Simulation summary

tetragonal InBN2 in No. 115 by DFT-r2SCAN => calculated lowest direct band-gap energy E_dir 1.124 eV
monoclinic rhodium diarsenide in No. 14 by DFT-r2SCAN => average net Bader charge per Rh atom -0.12 e, average net Bader charge per As atom 0.06 e
monoclinic Rb3Sr2NpS6 in No. 12 by r2SCAN+rVV10 => energy above the ground-state hull 12 meV atom⁻¹, cohesive energy Ec 4.35 eV atom⁻¹, crystallographic density Dx 4.07 g/cm^3, formation energy E_f calculated with spin–orbit coupling (SOC) -1.876 eV atom⁻¹
orthorhombic HgZnS2 in No. 62 by r2SCAN+rVV10 => energy above the ground-state hull 81 meV atom⁻¹, cohesive energy Ec 2.67 eV atom⁻¹, crystallographic density Dx 6.27 g/cm^3, formation energy E_f calculated with spin–orbit coupling (SOC) -0.530 eV atom⁻¹
hexagonal Ba3MgSb2O9 in No. 194, v_Sb center by DD-RSH-CAM => (−2/−4) defect level above the top of the valence band 3.80 eV, (−2/−4) defect level below the bottom of the conduction band 2.65 eV, (−4/−5) defect level above the top of the valence band 4.15 eV, (−4/−5) defect level below the bottom of the conduction band 2.30 eV
orthorhombic PuGa4 in No. 74 by DFT-r2SCAN => ħω_p (intraband, unscreened) 2.26 eV, minimum Drude plasma frequency over polarization directions 1.83 eV, energy of the lowest plasmon mode 14.12 eV, −ε1/ε2 at 633 nm 0.22, αs (opaque sample) 32 %, daylight transmission at 10 nm thickness 12 %
orthorhombic PuRuGaH2 in No. 63 by DFT-r2SCAN => intraband plasma frequency 3.13 eV, RMS Fermi velocity 3.06 ×10⁵ m/s, resistivity–mean free path product (ρλ) 18.7 ×10⁻¹⁶ Ω m², plasma frequency along the direction where it is lowest 0.97 eV, highest plasma frequency ωp in any direction 4.80 eV, ρ × λ (best axis) 8.74 ×10⁻¹⁶ Ω m²
trigonal CaMn2As2 in No. 164 by DFT-r2SCAN => square root of the c-axis mean-square displacement (MSD) of Ca at 298 K 0.094 Å, root-mean-square displacement of calcium perpendicular to the c axis at 298 K 0.097 Å, square root of the c-axis mean-square displacement (MSD) of Mn at 298 K 0.089 Å, root-mean-square displacement of manganese perpendicular to the c axis at 298 K 0.095 Å, square root of the c-axis mean-square displacement (MSD) of As at 298 K 0.084 Å, root-mean-square displacement of arsenic perpendicular to the c axis at 298 K 0.086 Å
Rh4AuAl5 in P4/mmm by DFT-r2SCAN => bulk modulus K 195 GPa
rhombohedral LaZnGeBr in No. 166 by r2SCAN+rVV10 => La 5d electron count per atom (filled states) 2.0, band center ε_5d − E_VBM of occupied La states -2.90 eV, La 4f electron count per atom (filled states) 0.2, band center ε_4f − E_VBM of occupied La states -1.79 eV, Zn 3d electron count per atom (filled states) 10, band center ε_3d − E_VBM of occupied Zn states -6.96 eV
Sn4SeS3 in Pm by r2SCAN+rVV10 => heat of formation -0.5 eV atom⁻¹
W(110) on ZnO(10−10) (wurtzite structure) by r2SCAN+rVV10 (remark: this method failed a lab check: a work of adhesion's change between two substrates) => W_sep 2.36 J/m^2, effective work of adhesion min(W_sep, 2γ_metal) 2.36 J/m^2, Young contact angle θY 113 deg